Computed values

With r2SCAN+rVV10, we obtain for the (010) surface of PtSbAs (space group Pbca) an E_vac − EF of 5.06 eV. With r2SCAN, we obtain for the (20-21) NiAs-type IrSb surface an E_vac − EF of 4.65 eV.